Simulation summary

We ran SevenNet-0 (machine-learned potential) on GeZr3O8 [R-3m] and found that its unit cell volume (hexagonal axes, Z = 3) is 393.4 Å³.